First-principles data

K₂ZrBr₂Cl₄ (C2/m)
functional: r2SCAN+rVV10
unit cell volume: 522.9 Å³
number of formula units Z: 2

ZrPt (Pnma)
functional: r2SCAN
unit cell volume (Z = 4): 153.0 Å³
volume per atom: 19.12 Å³

Sr₂PdSn₂O₈ (C2/m)
functional: r2SCAN
unit cell volume (26 atoms): 377.0 Å³

CrNi2Ir (P4/nmm)
functional: r2SCAN
unit cell volume: 95.52 Å³
number of formula units Z: 2

MgCo₆As₂P₂ (Amm2)
functional: r2SCAN
unit cell volume: 262.7 Å³
number of atoms in the cell: 22
volume per atom: 11.94 Å³

AuSnBi₂ (P4/nmm)
functional: r2SCAN+rVV10
unit cell volume: 228.3 Å³
number of atoms in the cell: 8
volume per atom: 28.54 Å³

In₂GaAlN₄ (Pm)
functional: PET-OMat-S (machine-learned potential)
unit cell volume: 108.6 Å³
number of formula units Z: 1

SnO₂ (P4₂/nmc)
functional: HSE06
unit cell volume (Z = 2): 68.23 Å³

TaNb₅Ru₂ (I4/mmm)
functional: LDA
unit cell volume: 258.8 Å³
number of formula units Z: 2

V₂WTa (Fm-3m)
functional: PBE
unit cell volume (16 atoms): 244.4 Å³

VCo₃ (P6₃/mmc)
functional: optB86b-vdW
unit cell volume: 253.9 Å³
number of atoms in the cell: 24

Ga₄Al₂As₅N (Pm)
functional: PBEsol
unit cell volume (12 atoms): 242.6 Å³

alpha-MnTe
functional: r2SCAN
unit cell volume: 97.88 Å³
number of atoms in the cell: 4
volume per atom: 24.47 Å³

AgHgSe (C2/m)
functional: r2SCAN+rVV10
unit cell volume: 294.4 Å³
number of formula units Z: 4

RbKNaP (F-43m)
functional: PBE0
unit cell volume (Z = 4): 455.3 Å³

ZnCd₂F₂Br₄ (Immm)
functional: LDA
unit cell volume: 471.9 Å³
number of formula units Z: 2